First-principles data

formula & space group & theory & electron band mass [m₀] \\
\hline
monoclinic C$_{11}$H$_{10}$O$_3$ & P2$_1$ & r²SCAN+rVV10 & 6.80 \\